Calculated properties

- PbAl$_2$Si$_2$O$_8$ (P$\bar{3}$): LDA unit-cell volume 174.8 Å³, number of atoms in the cell 13
- TaRhNi$_4$ (F$\bar{4}$3m): PBEsol cell volume V (Z = 4) 283.3 Å³, volume per atom 11.80 Å³
- Ba$_2$CuAs$_2$ (Cmc2$_1$): PBEsol unit cell volume 607.8 Å³, number of atoms in the cell 20
- hafnium nitride (HfN) (P6$_3$/mmc): PBEsol volume of the conventional unit cell (Z = 8) 182.6 Å³
- Hf$_9$TiOs$_3$Si (P6$_3$/mmc): r2SCAN cell volume V 541.0 Å³, number of atoms in the cell 28
- Co$_7$Ni (R$\bar{3}$m): r2SCAN unit cell volume (hexagonal axes) 512.6 Å³, number of formula units Z 6, volume per atom 10.68 Å³
- CdCrO(AsO$_4$) (C2/c): r²SCAN+U unit cell volume (Z = 4) 380.5 Å³, volume per atom 11.89 Å³
- Sc$_2$InSe (P6$_3$/mmc): r²SCAN+rVV10 unit cell volume (Z = 2) 178.0 Å³, volume per atom 22.25 Å³